DFT results

Within DFT-r2SCAN, Be3Zn5S8 in No. 156 is found to have a unit cell volume of 282.7 Å³ and a number of formula units Z of 1.

Within DFT-r2SCAN, SrBiO3 in R-3 is found to have a unit cell volume (hexagonal axes) of 470.1 Å³, a number of atoms in the cell of 30 and a volume per atom of 15.67 Å³.

CdZn2CrTe4 in No. 23 was studied in r2SCAN+rVV10, where its unit cell volume equals 479.2 Å³ and its number of formula units Z equals 2.

Sr3(BO3)P in No. 194 was studied in r2SCAN+rVV10, where its unit cell volume (16 atoms) equals 301.6 Å³.